* Ag1 Cu2 Zn1 (space group Cmcm): r²SCAN avg. Bader charge (Cu) -0.01 e, avg. Bader charge (Ag) -0.26 e, avg. Bader charge (Zn) 0.28 e
* 2D heterostructure Sb2Te2Se/InSe: r²SCAN+rVV10 interlayer binding energy 13.3 meV Å⁻², van der Waals gap 3.56 Å, interlayer dipole step -0.0614 eV
* Br1 O1 Sc1 (space group P4/nmm): G0W0+BSE binding energy of the first direct exciton 0.651 eV, refractive index at 589 nm including excitonic effects 2.166
* Cu1 F4 K2 (space group I4/mmm): HSE calculated smallest direct band-gap energy Eg,dir 3.79 eV
* Er2 O14 S2 Te2 Zn1 (space group P-1): r²SCAN shear modulus μ 33.6 GPa, tensile modulus 83.3 GPa, Poisson coefficient 0.24, volumetric mass density 5.59 g cm⁻³, bulk modulus 50.7 GPa, elastic anisotropy (universal index) 1.1
* C15 Nb13 Sc2 Ta15 (space group Cm), far pair: r²SCAN (remark: doubtful: the reference from which the result counts may be unsound) pairwise interaction energy ΔE_int (positive = repulsive) -0.076 eV
* AuAlTe2 (space group Ibam): r²SCAN+rVV10 avg. Bader charge (Au) -0.19 e, avg. Bader charge (Al) 1.97 e, avg. Bader charge (Te) -0.89 e
* Ge1 Nb1 Pt1 (space group P-6m2): HSE density of states within about 0.2 eV of the Fermi energy 0.548 states/eV per atom, average vF 4.368 10⁵ m/s